Simulation summary

Calculations on Nb₂₁S₈ [I4/m] (300 K) with DFT-r2SCAN yield a median speed (heat carriers along the worst direction) of 2.5 km/s and a median lifetime (heat carriers along the worst direction) of 19 ps.
Calculations on MgHfN₂ [R3̄m] with DFT-r2SCAN yield a lowest optical phonon at the zone centre (negative if imaginary) of 162.8 cm⁻¹.
Calculations on Ca₃GaN₃ [Cmcm] (300 K) with DFT-r2SCAN yield a frequency below which heat is carried in 100 nm grains (50%) of 99 cm-1 and a frequency below which heat is carried in 100 nm grains (90%) of 302 cm-1.
Calculations on Mn3O2F4 [P21/c] with r²SCAN+U yield a volume of 12 Å³ per atom.
Calculations on Pd₅ZnAl₄ [P4/mmm] with DFT-r2SCAN yield a reflectance (450 nm) of 20 %, a reflectance (550 nm) of 62 %, a reflectance (633 nm) of 85 % and a reflectance (650 nm) of 88 %.
Calculations on ordered Ba₀.₂₅Ca₀.₇₅F₂ [Pm3̄m] with DFT-r2SCAN yield a shear modulus of 34.9 GPa, a Young's modulus of 91.3 GPa, a Poisson ratio of 0.31, a density of 3.78 g/cm³, a hydrostatic bulk modulus of 79.5 GPa and a universal anisotropy index of 0.32.
Calculations on holes in CaCu2F8 [I422] with HSE06 + SOC (remark: The holes are so heavy that they may hop rather than move in bands, which the calculation assumes) yield a Seebeck coefficient at 900 K (doping 1e+18 per cm³) of 880 μV/K, a Seebeck coefficient at 900 K (doping 1e+19 per cm³) of 682 μV/K, a Seebeck coefficient at 900 K (doping 1e+20 per cm³) of 484 μV/K and a Seebeck coefficient at 900 K (doping 1e+21 per cm³) of 286 μV/K.
With r²SCAN+U+rVV10 shifted to the HSE06 gap, we obtain for KCaFeBr₅ [C2/c] an onset of direct absorption at 1 per μm of 3.93 eV, a calculated onset above band gap of 0.29 eV, an onset of direct absorption at 10 per μm of 5.86 eV, a direct absorption at 589 nm of 0.00 per μm and an efficiency of an ideal solar cell 0.5 μm thick by direct absorption of 0.1 %.
With DFT-r2SCAN, we obtain for Rh₂Pt₆Zn [C2/m] a field gradient Vzz (Zn) of -1.00 ×10²¹ V/m², a field gradient's asymmetry (Zn) of 0.39, a quadrupole coupling size (Zn) of 2.96 MHz and a highest NQR line (Zn) of 0.864 MHz.
With DFT-r2SCAN, we obtain for the (114) surface of HfMn2Ga5 [I4/mmm] (remark: on (114), next to Mn) a barrier to splitting adsorbed CH4 in r2SCAN of 1.32 eV, a barrier to splitting gaseous CH4 in r2SCAN of 1.23 eV and a transition-state energy for splitting CH4 in r2SCAN of 1.23 eV.
With DFT-r2SCAN, we obtain for BaSrHfFePN₂H [P4/nmm] a magnetic moment of 0.0 μB per atom.
With DFT-r2SCAN, we obtain for ordered Mg₀.₈Hg₀.₂S₀.₂Te₀.₈ [R3m] a volume of 32 Å³ per atom.
Calculations on RbGdZnSe₃ [Cmcm] with r²SCAN+rVV10 shifted to the HSE06 gap yield a refractive index at long wavelengths of 2.32, an electronic permittivity of 5.36, a refractive index at 589 nm of 2.46, a birefringence at long wavelengths of 0.127, a birefringence at 589 nm of 0.163 and a Abbe number of 12.
Calculations on NaBeZnAs₂ [C2/m] with DFT-r2SCAN yield a hole mass (along b) of 0.10 m_e, a hole mass (at 3° from c) of 0.42 m_e and a hole mass (at 3° from the normal to the bc plane) of 4.4 m_e.
Calculations on Ca₃CoNb₂O₉ [P2₁/c] with r²SCAN+U yield a bulk over shear modulus of 2.04, a longitudinal sound speed of 7.46 km/s, a transverse sound speed of 4.06 km/s, a mean sound speed of 4.53 km/s, a Debye temperature of 589 K and a minimum lattice thermal conductivity of 1.7 W/(m K).
With PBEsol+DMFT, we obtain for FeAu₄Cu₃ [Pmmm] a calculated band gap of 0.0 eV.